BC8 tin was studied in GFN1-xTB (tight binding), where its unit cell volume (16 atoms) equals 479.9 Å³.
cubic BaSrFeBiO6 (No. 216) was studied in GGA-PBEsol (remark: not the ground state), where its cell volume V equals 547.2 Å³, its number of atoms in the cell equals 40 and its volume per atom equals 13.68 Å³.
NaRuSb (P4/nmm) was studied in r²SCAN, where its unit cell volume (Z = 2) equals 133.6 Å³.
orthorhombic W2Mo3Si3 (No. 72) was studied in r²SCAN, where its unit cell volume (Z = 4) equals 455.0 Å³.
C54 titanium disilicide (No. 70) was studied in GGA-PBE, where its volume of the unit cell (Z = 8) equals 340.0 Å³.
Within HSE, TiMoAuAl5 (Pmm2) is found to have a unit-cell volume (Z = 1) of 123.2 Å³.
monoclinic Ca4Ni3O10 (No. 14) was studied in r²SCAN, where its volume of the conventional unit cell equals 755.5 Å³, its number of formula units Z equals 4 and its volume per atom equals 11.11 Å³.
Within GGA-PBE, monoclinic ordered Sn0.5Ge0.5C (No. 11) is found to have a unit cell volume of 117.8 Å³ and a number of atoms in the cell of 8.
Within r2SCAN+U, cubic Cd3Mn5O8 (No. 217) is found to have a unit-cell volume (64 atoms) of 919.0 Å³.
Within BEEF-vdW, RbH2PO4 (I-42d) is found to have a volume of the unit cell (32 atoms) of 441.9 Å³.
trigonal NiCuIn (No. 156) was studied in MACE-MPA-0 (machine-learned potential), where its conventional cell volume (3 atoms) equals 43.85 Å³.
Sr7CaZr8O24 (Pm-3m) was studied in MACE-MPA-0 (machine-learned potential), where its cell volume V (40 atoms) equals 589.3 Å³.